Simulation summary

Q: What does r2SCAN give for CaSc2O4 (Fd-3m) (at 600 K)?
A: The phonon frequency below which 50% of the heat is carried is 87 cm-1 and the phonon frequency below which 90% of the heat is carried is 244 cm-1.

Task: estimate the r2SCAN result for tetragonal WSi2 (I4/mmm) (at 600 K).
Answer: phonon frequency below which 50% of the heat is carried 121 cm-1 and phonon frequency below which 90% of the heat is carried 334 cm-1

Task: estimate the r2SCAN result for monoclinic Ca2GaVO6 (calcium gallium vanadium oxide) (P21/c) (T/K = 300).
Answer: phonon frequency below which 50% of the heat is carried 90 cm-1 and phonon frequency below which 90% of the heat is carried 255 cm-1

Task: estimate the r2SCAN+rVV10 result for monoclinic K3Y2ScS6 (potassium yttrium scandium sulfide) (C2/m) (T/K = 600).
Answer: phonon frequency below which 50% of the heat is carried 64 cm-1 and phonon frequency below which 90% of the heat is carried 145 cm-1

Task: estimate the r2SCAN result for MoSi2-type Ti2Pd (I4/mmm) (T/K = 300).
Answer: phonon frequency below which 50% of the heat is carried 60 cm-1 and phonon frequency below which 90% of the heat is carried 222 cm-1

Task: estimate the r2SCAN result for orthorhombic MgCuP (magnesium copper phosphide) (Pnma) (T/K = 300).
Answer: phonon frequency below which 50% of the heat is carried 57 cm-1 and phonon frequency below which 90% of the heat is carried 223 cm-1

Q: What does r2SCAN+rVV10 give for rhombohedral BiInTe2 (bismuth indium telluride) (R3m) (T/K = 300)?
A: The phonon frequency below which 50% of the heat is carried is 29 cm-1 and the phonon frequency below which 90% of the heat is carried is 87 cm-1.

Task: estimate the r2SCAN result for ceria (CeO2) (T/K = 300).
Answer: phonon frequency below which 50% of the heat is carried 128 cm-1 and phonon frequency below which 90% of the heat is carried 331 cm-1

Task: estimate the r2SCAN result for MgAl2O4 spinel (T/K = 600).
Answer: phonon frequency below which 50% of the heat is carried 134 cm-1 and phonon frequency below which 90% of the heat is carried 421 cm-1

Task: estimate the r2SCAN result for CuFe2Rh3S8 (R3m) (at 600 K).
Answer: phonon frequency below which 50% of the heat is carried 49 cm-1 and phonon frequency below which 90% of the heat is carried 97 cm-1

Task: estimate the r2SCAN result for tetragonal La2 O2 Te1 (I4/mmm) (T/K = 300).
Answer: phonon frequency below which 50% of the heat is carried 65 cm-1 and phonon frequency below which 90% of the heat is carried 325 cm-1

Q: What does r2SCAN give for Ga7AlAs8 (F-43m) (at 600 K)?
A: The phonon frequency below which 50% of the heat is carried is 52 cm-1 and the phonon frequency below which 90% of the heat is carried is 110 cm-1.

Q: What does r2SCAN+U give for tetragonal MgNiF4 (magnesium nickel fluoride) (I41md) (T/K = 600)?
A: The phonon frequency below which 50% of the heat is carried is 102 cm-1 and the phonon frequency below which 90% of the heat is carried is 257 cm-1.

Q: What does r2SCAN give for NaCa2IO6 (P21/c) (at 300 K)?
A: The phonon frequency below which 50% of the heat is carried is 62 cm-1 and the phonon frequency below which 90% of the heat is carried is 196 cm-1.

Task: estimate the r2SCAN+U result for Mg2InMoO6 (P1) (at 600 K).
Answer: phonon frequency below which 50% of the heat is carried 64 cm-1 and phonon frequency below which 90% of the heat is carried 170 cm-1

Q: What does r2SCAN give for monoclinic SrTa2O6 (strontium tantalum oxide) (C2/m) (T/K = 300)?
A: The phonon frequency below which 50% of the heat is carried is 56 cm-1 and the phonon frequency below which 90% of the heat is carried is 238 cm-1.

Q: What does r2SCAN+U give for rhombohedral Ca3NiMnO6 (calcium nickel manganese oxide) (R-3c) (T/K = 600)?
A: The phonon frequency below which 50% of the heat is carried is 84 cm-1 and the phonon frequency below which 90% of the heat is carried is 300 cm-1.

Q: What does r2SCAN give for triclinic Na1 Nd1 O8 S2 (P-1) (T/K = 300)?
A: The phonon frequency below which 50% of the heat is carried is 49 cm-1 and the phonon frequency below which 90% of the heat is carried is 157 cm-1.

Task: estimate the r2SCAN+rVV10 result for AgHgCl4 (P21/c) (at 300 K).
Answer: phonon frequency below which 50% of the heat is carried 41 cm-1 and phonon frequency below which 90% of the heat is carried 105 cm-1

Q: What does r2SCAN give for trigonal Ba1 O6 Te1 Ti1 (P-31c) (T/K = 600)?
A: The phonon frequency below which 50% of the heat is carried is 58 cm-1 and the phonon frequency below which 90% of the heat is carried is 213 cm-1.

Task: estimate the r2SCAN result for c-BN (T/K = 600).
Answer: phonon frequency below which 50% of the heat is carried 530 cm-1 and phonon frequency below which 90% of the heat is carried 787 cm-1

Q: What does r2SCAN give for orthorhombic Cs4Mg3H10 (cesium magnesium hydride) (Cmce) (T/K = 300)?
A: The phonon frequency below which 50% of the heat is carried is 34 cm-1 and the phonon frequency below which 90% of the heat is carried is 62 cm-1.

Task: estimate the r2SCAN result for tetragonal scheelite BiVO4 (T/K = 300).
Answer: phonon frequency below which 50% of the heat is carried 128 cm-1 and phonon frequency below which 90% of the heat is carried 377 cm-1

Task: estimate the r2SCAN result for cubic FeCo intermetallic (Fd-3m) (T/K = 600).
Answer: phonon frequency below which 50% of the heat is carried 179 cm-1 and phonon frequency below which 90% of the heat is carried 240 cm-1